Simulation summary

crystal & symmetry & functional & electronic density of states at the Fermi level N(E$_F$) [per eV per atom] \\
\hline
Zr$_4$Os$_2$C & Fd$\bar{3}$m, #227 & r2SCAN meta-GGA & 0.58 \\